When Sc5AuGa2 (I4/mcm, tetragonal) is calculated with DFT (r2SCAN), the unit cell volume (Z = 4) is 668.2 Å³.

We ran DFT (r2SCAN) on GeSi7 (I-42m) and found that its unit cell volume is 326.4 Å³ and its number of atoms in the cell is 16.

We ran MACE-MPA-0 (machine-learned potential) on Sr2Y2Ag2SeSTe4 (Amm2) and found that its unit cell volume is 690.4 Å³ and its number of formula units Z is 2.

When Hg10SSe8Te (Cm) is calculated with PET-MAD-S 1.6 (machine-learned potential), the unit cell volume (40 atoms) is 1198 Å³ and the volume per atom is 29.94 Å³.

When potassium iodate (Pmn21, orthorhombic) is calculated with PBE0-1/3+SOC, the unit cell volume (10 atoms) is 180.0 Å³ and the volume per atom is 18.00 Å³.

We ran DFT (r2SCAN) on copper indium disulfide (P2/m, monoclinic) and found that its unit cell volume (Z = 2) is 176.3 Å³.

We ran DFT (r2SCAN) on In6GaN7 (R3, rhombohedral) and found that its unit cell volume (hexagonal axes, Z = 3) is 628.9 Å³ and its volume per atom is 14.97 Å³.

We ran r2SCAN+D3(BJ) on TaPtTe5 (Cmcm, orthorhombic) and found that its unit cell volume (28 atoms) is 783.7 Å³.

We ran r2SCAN+U on BaMnCl5 (Pmmm, orthorhombic) and found that its unit cell volume is 239.8 Å³, its number of formula units Z is 1 and its volume per atom is 34.25 Å³.

We ran hybrid DFT (HSE06) on ZrTa3O6 (R-3, rhombohedral) and found that its unit cell volume (hexagonal axes, Z = 6) is 836.2 Å³ and its volume per atom is 13.94 Å³.

We ran SCAN on BaScO3 (Pm-3m, cubic) and found that its unit cell volume is 72.80 Å³ and its number of atoms in the cell is 5.

When Nb2Ru3Ge2 (R3m, rhombohedral) is calculated with DFT (PBEsol), the unit cell volume (hexagonal axes) is 327.8 Å³, the number of atoms in the cell is 21 and the volume per atom is 15.61 Å³.

When GaAl5As3P3 (Pmm2, orthorhombic) is calculated with r2SCAN+D3(BJ), the unit cell volume (Z = 1) is 257.4 Å³.

We ran DFT (LDA) on BAl2N2As (I-4m2, tetragonal) and found that its unit cell volume is 140.2 Å³ and its number of atoms in the cell is 12.

When MgCuIn (I4mm, tetragonal) is calculated with rMS-RPBEl, the unit cell volume (Z = 2) is 110.0 Å³ and the volume per atom is 18.34 Å³.

When copper zinc tin sulphide (Ama2, orthorhombic) is calculated with DFT (LDA), the unit cell volume (32 atoms) is 616.3 Å³ and the volume per atom is 19.26 Å³.

We ran DFT (r2SCAN) on LiLaSnP2 (R-3m) and found that its unit cell volume (hexagonal axes) is 712.2 Å³, its number of formula units Z is 6 and its volume per atom is 23.74 Å³.

We ran LAK on ordered Cd0.25Hg0.75Se (R3m, rhombohedral) and found that its unit cell volume (hexagonal axes) is 749.1 Å³, its number of atoms in the cell is 24 and its volume per atom is 31.21 Å³.

We ran r2SCAN+rVV10 on C20H14S2 (P-1) and found that its unit cell volume is 748.1 Å³, its number of formula units Z is 2 and its volume per atom is 10.39 Å³.

We ran r2SCAN+D3(BJ) on C14H12Cl6Si2 (P-1) (remark: doubtful: the cell isn't fully relaxed) and found that its unit cell volume is 446.8 Å³ and its number of atoms in the cell is 34.

We ran HISS on BeZn3S2Se2 (Pm) and found that its unit cell volume (Z = 1) is 157.5 Å³.

When LiNdSe2 (R-3m, rhombohedral) is calculated with DFT (r2SCAN), the unit cell volume (hexagonal axes, Z = 3) is 297.0 Å³.

We ran DFT (PBEsol) on Sr2Cu3O5 (Immm) and found that its unit cell volume is 244.9 Å³ and its number of formula units Z is 2.

When CeU4O10 (R-3m, rhombohedral) is calculated with r2SCAN+U, the unit cell volume (hexagonal axes, 45 atoms) is 615.1 Å³.